- monoclinic Cd₃SbCl₃ (No. 6): DFT-HSE06 mean bond length at the Cl site for 2-fold coordination 2.632 Å